Simulation summary

HSE06 gives the (0001) surface of VPt3 [P6_3/mmc] (8.9-Å-thick slab) a net magnetic moment of 0.4 μB per atom.
r2SCAN+U+rVV10 gives cobalt(III) oxide [C2/c] a net magnetic moment of 0.0 μB per atom.
r2SCAN+rVV10 predicts that amorphous Zr–Y–Mg–Nb–O (19.3 at.% Zr, 9.3 at.% Y, 3.9 at.% Mg, 3.2 at.% Nb and 64.3 at.% O) (remark: a learned potential made the glass) has a density of 5.268 g/cm³, a Young's modulus of 134.998 GPa, a mean coordination of the cations of 6.408, a mean bond length of 2.166 Å and a formation energy of -3.598 eV/atom.
r2SCAN+D3(BJ) predicts that a 2D sheet of InGaSe2 [Pmm2] (layer count 1) has a cleavage energy of 0.3 J/m².
r2SCAN+SOC gives lead palladium oxide [Imma] (remark: The undoped crystal's own electrons and holes change the coefficient by 10 μV/K or more up to 10¹⁹ per cm³ at 300 K, up to 10²⁰ at 600 K and up to 10²⁰ at 900 K, and the second set's often at heavier doping and lower temperature too. Those values hang on the overlap, and on giving electrons and holes the same relaxation time. r2SCAN can close a real gap. HSE06 gives these bands a gap of 0.94 eV) a undoped conductivity over relaxation time (c, 300 K) of 1.2 ×10¹⁸ per Ω m s, a undoped conductivity over relaxation time (c, 600 K) of 3.4 ×10¹⁸ per Ω m s and a undoped conductivity over relaxation time (c, 900 K) of 6.6 ×10¹⁸ per Ω m s.
r2SCAN predicts that TaMo2Fe9 [R-3m] has a states at the Fermi level of 0.80 per eV per atom.
PBEsol predicts that Cu2ZnSnSe4 [I-42m] has an elastic constant C44 of 35.04 GPa, a Poisson's ratio (Hill average) of 0.332, a longitudinal speed of sound in a polycrystal of 4.163 km/s, a transverse speed of sound in a polycrystal of 2.088 km/s and an elastic Debye temperature of 246.2 K.
r2SCAN+rVV10 gives YTe3 [Cmcm] an absorption of a small sphere in water (400 to 700 nm) of 22 μm²/μm³ and an absorption of a small sphere in water (700 to 1350 nm) of 1.9 μm²/μm³.
PBEsol gives Mg3ScS4 [Cmmm] a resistivity at 300 K of 30 μΩ cm.
HSE06 predicts that BiSbSeBr [R-3m] (remark: without spin-orbit coupling) has a calculated band gap of 0.5 eV.
PBEsol gives InNb3N4 [Pm-3m] (wavelength: 633, thickness: 10) a yellowness b* of 36, a chroma C* of 36, a share of sunlight that a flat surface absorbs of 21 %, a transmittance of daylight through a film 10 nm thick of 57 %, a width of the hyperbolic range of photon energy of 0.00 eV and a contrast of the reflectance between polarisations at 633 nm of 0 points.
r2SCAN+D3(BJ)-ATM gives NaCl-type sodium bromide ([110]–[001] shear strain: +2.25%) an energy relative to the unstrained cell of 0.449 meV/atom and a shear stress of 0.249 GPa.